rock-salt CaS [Fm-3m, No. 225] by SevenNet-l3i5+D3(BJ) (machine-learned potential) → conventional cell volume 179.4 Å³, number of atoms in the cell 8
Al2Pt3Ni2Nb [P3m1, No. 156] by PET-OMat-S (machine-learned potential) → cell volume V 117.9 Å³, number of formula units Z 1
Sr2PtH4 [I4/mmm] by HSE06 hybrid DFT → cell volume V (14 atoms) 207.2 Å³, volume per atom 14.80 Å³
In7Pd5 [I4mm, No. 107] by SevenNet-l3i5 (machine-learned potential) → unit-cell volume 512.0 Å³, number of formula units Z 2
Co4Nb9Si [I4/mcm, No. 140] by DFT (PBE) → unit-cell volume 873.0 Å³, number of formula units Z 4
Sr8N4Se [F-43m] by PET-OMat-S (machine-learned potential) → volume of the conventional unit cell (Z = 4) 1517 Å³
AuSb [Cmcm, No. 63] by r2SCAN+D4 → unit cell volume 194.5 Å³, number of formula units Z 4
Al2AuY2 [P4/mbm, No. 127] by r2SCAN meta-GGA → volume of the conventional unit cell 220.4 Å³, number of formula units Z 2